crystal, space group, theory, result
SrAcMgAsO6, P4/nmm, DFT (r2SCAN), unit cell volume (20 atoms) 237.2 Å³
cubic Au2HfAl, Fm-3m, DFT (r2SCAN), unit cell volume (Z = 4) 282.7 Å³
cubic HfCo5, F-43m, DFT-PBEsol, unit cell volume 288.0 Å³; number of atoms in the cell 24
RbSb2, C2/m, r2SCAN+rVV10, unit cell volume 447.1 Å³; number of formula units Z 4
orthorhombic Y3Os, Pnma, DFT (r2SCAN), unit cell volume (16 atoms) 430.2 Å³
trigonal UBi2O6, P-3m1, CHGNet 0.3.0 (machine-learned potential), unit cell volume (9 atoms) 128.1 Å³; volume per atom 14.24 Å³
tetragonal Ga5As3Sb2, I-4m2, DFT (LDA), unit cell volume 487.6 Å³; number of formula units Z 2
rhombohedral Al3VO7, R3, DFT (r2SCAN), unit cell volume (hexagonal axes) 347.5 Å³; number of formula units Z 3
rocksalt radium selenide, Fm-3m, optB88-vdW, unit cell volume 316.9 Å³; number of formula units Z 4
Ag2HgO2, C2/c, hybrid DFT (HSE06), unit cell volume (Z = 4) 384.6 Å³
trigonal InGaTe2, P3m1, DFT (LDA), unit cell volume 248.8 Å³; number of formula units Z 2; volume per atom 31.10 Å³
tetragonal YNi4Rh2, I4/mmm, DFT (r2SCAN), unit cell volume 191.7 Å³; number of formula units Z 2